{"compound": "ordered CdS₀.₂₅Se₀.₇₅", "space_group": "Pmm2", "method": "Stillinger-Weber (force field)", "conventional cell volume (8 atoms) [Å³]": 215.6}